{"compound": "LiAgMnCl6", "space_group": "P-31c", "method": "r2SCAN+U", "total spin moment [μB per formula unit]": 3.00}
{"compound": "Mo2O3", "space_group": "Pbca", "method": "r2SCAN+U", "total spin moment [μB per formula unit]": 0.00}